Calculated properties

Hg₂(AsO₄)F (C2/c, #15), fluorine vacancy defect, chemical potential limit: equilibrium with host decomposition phases; r²SCAN with HSE06 band edges; formation energy with Fermi level in mid gap -0.16 eV
YIn₃S₆ (P2₁/m, #11), substitutional terbium on the yttrium site, in the growth limit that most favours this defect; r²SCAN with HSE06 band edges; formation energy with Fermi level in mid gap -0.01 eV
CaMg₂N₂ (P-3m1, #164), antisite magnesium on the calcium sublattice, in the growth limit that most favours this defect; r²SCAN with HSE06 band edges; formation energy with Fermi level in mid gap 0.95 eV
wurtzite InP (P6₃mc, #186), substitutional magnesium on the indium site, in the growth limit that most favours this defect; r²SCAN+rVV10 with HSE06 band edges; formation energy with Fermi level in mid gap 0.43 eV
LaInGeS4 (P21), S vacancy, site 2a at 0.41 0.52 0.64, in the growth that favours it most; r²SCAN+rVV10 with HSE06 band edges (remark: further charges may be stable); formation energy with Fermi level in mid gap 1.06 eV
SrTaF7 (P21/m), Er on Sr's site, in the growth that favours it most; r²SCAN with HSE06 band edges (remark: further charges may be stable); formation energy with Fermi level in mid gap -1.34 eV
C6H4Ag2N8 (Pna21), Si on N's site, site 4a at 0.15 0.28 0.47, in equilibrium with the phases into which the crystal would decompose; r²SCAN+rVV10 with HSE06 band edges; formation energy with Fermi level in mid gap 3.58 eV
ordered Ba₀.₅Sr₀.₅O (R-3m, #166), barium vacancy defect, in the growth limit that most favours this defect; r²SCAN with HSE06 band edges; formation energy with Fermi level in mid gap 0.19 eV
ZnAs₂ (P4₃2₁2, #96), arsenic vacancy defect, Wyckoff site 8b, x = 0.0, y = 0.98, z = 0.87, growth conditions minimizing the defect formation energy; r²SCAN with HSE06 band edges; formation energy with Fermi level in mid gap 2.10 eV
Ba₂NdSbO₆ (R-3, #148), substitutional silicon on the antimony site, in the growth limit that most favours this defect; r²SCAN with HSE06 band edges (remark: further charges may be stable); formation energy with Fermi level in mid gap 2.11 eV
Ca₂AuSb (Fm-3m, #225), hydrogen interstitial defect, in the growth limit that most favours this defect; r²SCAN+rVV10 with HSE06 band edges; formation energy with Fermi level in mid gap 1.36 eV
Al₂GeSe (I-42d, #122), substitutional nitrogen on the germanium site, in the growth limit that most favours this defect; r²SCAN with HSE06 band edges; formation energy with Fermi level in mid gap 2.41 eV
chalcopyrite-type ZnSiP₂, substitutional arsenic on the silicon site, in the growth limit that most favours this defect; r²SCAN with HSE06 band edges; formation energy with Fermi level in mid gap 1.04 eV
SrTeSe₂ (Pm, #6), substitutional sulfur on the selenium site, 2c site (0.51, 0.25, 0.14), most favorable growth conditions for this defect; r²SCAN+rVV10 with HSE06 band edges; formation energy with Fermi level in mid gap 0.13 eV
CuAlTeSe (Cc), Te vacancy, in the growth that favours it most; r²SCAN with HSE06 band edges (remark: further charges may be stable); formation energy with Fermi level in mid gap 2.69 eV
Y₅ScN₆ (C2/m, #12), yttrium vacancy defect, 4g site at (0, 0.34, 0), under growth conditions most favorable to the defect; r²SCAN with HSE06 band edges; formation energy with Fermi level in mid gap 5.51 eV
CuScSb₂S₅ (Cmc2₁, #36), sulfur vacancy defect, under growth conditions most conducive to the defect, on the 4a site at (0, 0.15, 0.43); r²SCAN+rVV10 with HSE06 band edges (remark: further charges may be stable); formation energy with Fermi level in mid gap 1.69 eV
Cd₃SeS₂ (Fdd2, #43), substitutional indium on the cadmium site, Wyckoff site 16b, x = 0.01, y = 0.08, z = 0.5, growth conditions minimizing the defect formation energy; r²SCAN+rVV10 with HSE06 band edges; formation energy with Fermi level in mid gap -0.55 eV
chalcopyrite MgGeAs₂, substitutional oxygen on the arsenic site, in the growth limit that most favours this defect; r²SCAN with HSE06 band edges; formation energy with Fermi level in mid gap 2.70 eV
HgRh₂Se₄ (Fd-3m, #227), mercury vacancy defect, in the growth limit that most favours this defect; r²SCAN with HSE06 band edges (remark: further charges may be stable); formation energy with Fermi level in mid gap 1.12 eV
Pb₂ZrTiO₆ (R3m, #160), substitutional iron on the titanium site, in the growth limit that most favours this defect; r²SCAN with HSE06 band edges (remark: further charges may be stable); formation energy with Fermi level in mid gap 0.01 eV
Hf₃GeO₈ (I-42m, #121), oxygen vacancy defect, 8i site, fractional coordinates 0.21, 0.21, 0.41, growth regime where this defect forms most readily; r²SCAN with HSE06 band edges; formation energy with Fermi level in mid gap 1.49 eV
HgCd₂Te₂Se (Cmc2₁, #36), substitutional nitrogen on the selenium site, in the growth limit that most favours this defect; r²SCAN+rVV10 with HSE06 band edges; formation energy with Fermi level in mid gap 3.52 eV
DyMoO₄Cl (C2/m, #12), chlorine vacancy defect, in the growth limit that most favours this defect; r²SCAN with HSE06 band edges (remark: further charges may be stable); formation energy with Fermi level in mid gap -0.07 eV